DFT results

* Mg4SnSiO8 (P3m1), +2% uniaxial strain along [1-100]: HSE06+BSE binding energy of the lowest Q = 0 exciton 0.766 eV, refractive index at 589 nm including excitonic effects 1.855